Calculated properties

crystal  symmetry  functional  shear modulus [GPa]  Young's modulus [GPa]
cubic Al2 Cu1 Li1  Fm-3m, #225  GGA-PBE  39  101
stannite Cu2HgSnSe4  I-42m, #121  r2SCAN+rVV10  21  56
Ba2PdUO6  C2/m  r2SCAN+rVV10  23  63
tetragonal B2 C2 Gd1  P4/mbm, #127  r²SCAN  131  317
TiBeC  P4/nmm  GGA-PBE  184  432
orthorhombic Be1 Ga1 O6 Re1  P2_12_12, #18  r2SCAN+rVV10  27  66
orthorhombic Br4 Hg1 Rb2  Pbam, #55  r2SCAN+rVV10  7  20
trigonal Cr1 Mo2 O8 Rb1  P-3, #147  r2SCAN+rVV10  22  49